Calculated properties

compound & space group & system & theory & result \\
\hline
SnIn$_{2}$Cu$_{2}$ & C2/c & - & r2SCAN & electrons per atom (filled shells, Cu 3d) 9.7; band centre from the Fermi level (filled shells, Cu 3d) -3.46 eV; electrons per atom (filled shells, In 5s) 1.3; band centre from the Fermi level (filled shells, In 5s) -5.33 eV; electrons per atom (filled shells, In 5p) 2.1; band centre from the Fermi level (filled shells, In 5p) -3.43 eV \\
ScZnCsTe$_{3}$ & Cmcm & - & r2SCAN+rVV10 shifted to the HSE06 gap & refractive index at long wavelengths 2.66; electronic permittivity 7.05; refractive index at 589 nm 3.10; birefringence at long wavelengths 0.261; birefringence at 589 nm 0.569; onset of direct absorption at 1 per μm 1.82 eV \\
In2SnTe & I-42d & (001) surface, ending in half a plane of In over SnTe, from the bulk band edges & r2SCAN+rVV10 & surface electron affinity 4.33 eV \\
Al$_{4}$NPSbAs & I-4 & - & HSE06 & formation energy -0.62 eV per atom \\
I-42d SiO2(100) on Pnma ThSe2(101) & - & - & r2SCAN+rVV10 & shortest distance across 2.11 Å \\
Sn$_{5}$Ir$_{6}$B$_{2}$ & P-62m & p-type conduction & HSE06+SOC & Seebeck coefficient at 600 K (doping 1e+18 per cm³) 3 μV/K; Seebeck coefficient at 600 K (doping 1e+19 per cm³) 3 μV/K; Seebeck coefficient at 600 K (doping 1e+20 per cm³) 3 μV/K; Seebeck coefficient at 600 K (doping 1e+21 per cm³) 12 μV/K \\
Cd$_{2}$Hg$_{2}$MgTe$_{5}$ & I-4m2 & - & r2SCAN+rVV10 & energy above hull 4 meV/atom; cohesive energy 2.32 eV/atom; density 6.22 g/cm³; formation energy with spin-orbit coupling -0.475 eV/atom \\
ML HfSe$_{2}$ supported on Cd(0001) & - & - & r2SCAN+rVV10 & unrelaxed work of separation 0.506 J/m²; spacing 3.115 Å; work function of the contact 3.927 eV; change of vacuum level on adding the sheet 0.945 eV \\